According to HSE06, WSe2 (space group P6_3mc, #186) has a calculated 1L band gap of 2.02 eV.